* BaBe2(AsO4)2 [P-3m1]: r2SCAN average volume per atom 14.0 Å3/atom
* LaAuZn2Ga [I4mm]: MACE-MPA-0 (machine-learned potential) lowest q = 0 optical phonon frequency ν_opt (minus sign if imaginary) 48.89 1/cm
* Ba5Er2Al2ZrO13 [P6_3/mmc]: r2SCAN ΔE_f -3.42 eV/atom
* HoCrBr6 [C2]: r2SCAN+U+rVV10 shifted to the HSE06 gap index of refraction at 589 nm almost perpendicular to the ab-plane 2.05, 589 nm refractive index along an indicatrix axis inclined at 5° to a 2.10, refractive index n_b at 589 nm 2.10
* Ra2TaMoO6 [Fm-3m]: HSE06 calculated smallest direct gap 2.24 eV
* Sr4Fe4O11 [Cmmm], neutral point defect Vac_O, site 2c at 0.5 0 0.5, O-rich: r2SCAN+U net moment change 0.0 Bohr magnetons
* P3121 GeO2(10-11) on Fm-3m TmN(100): r2SCAN+rVV10 smallest cross-interface atomic separation 1.91 angstrom
* Li6Ca3MgP2N8 [P1]: an estimate of Ce³⁺'s light (r2SCAN+U ΔSCF and a learned potential's force constants) Ce(III) luminescence Stokes shift (est.) 0.31 eV, estimated spectral width of each of the two luminescence bands of trivalent cerium at room temperature 246 meV